triclinic Ba2Cu2VF12 (P-1, triclinic) was studied in r2SCAN+U shifted to the HSE06 gap, where its principal index of refraction at λ = 589 nm with vibration direction 44° from c equals 1.62, its RI at 589 nm (vibration direction 39° from b) equals 1.64 and its 589 nm refractive index along an indicatrix axis inclined at 37° to a equals 1.73. tetragonal CuMnIO6 (P42nm, tetragonal) was studied in r2SCAN shifted to the HSE06 gap, where its refractive index at 589 nm (E ⊥ c) equals 4.27 and its n (E ∥ c, λ = 589 nm) equals 3.86. rhombohedral SrIn2As2O7 (R32, rhombohedral) was studied in r2SCAN shifted to the HSE06 gap, where its refractive index at 589 nm (E ⊥ c) equals 1.83 and its n (E ∥ c, λ = 589 nm) equals 1.75. RbBiSe2 (R-3m) was studied in r2SCAN shifted to the HSE06 gap+SOC, where its refractive index at 589 nm (E ⊥ c) equals 3.89 and its n (E ∥ c, λ = 589 nm) equals 3.24. trigonal MgCd2O3 (P-3m1, trigonal) was studied in r2SCAN shifted to the HSE06 gap, where its refractive index at 589 nm (E ⊥ c) equals 2.16 and its n (E ∥ c, λ = 589 nm) equals 2.23. Within r2SCAN+U shifted to the HSE06 gap, Bi2NiAlO6 (R3) is found to have a refractive index at 589 nm (E ⊥ c) of 1.88 and a n (E ∥ c, λ = 589 nm) of 2.29. Within r2SCAN shifted to the HSE06 gap+SOC, tetragonal Cs3LaI6 (P42/m, tetragonal) is found to have a refractive index at 589 nm (E ⊥ c) of 1.96 and a n (E ∥ c, λ = 589 nm) of 1.94. Within r2SCAN+U shifted to the HSE06 gap, tavorite-type Fe(SO4)(OH) (C2/c) is found to have a refractive index at 589 nm normal to the bc plane of 1.82, a refractive index n along [010] at λ = 589 nm of 1.86 and a n (E ∥ c, λ = 589 nm) of 1.90. In the lab, Fe(SO4)(OH) (phase not stated) shows a refractive index of 1.918 (at 589 nm, greatest principal value).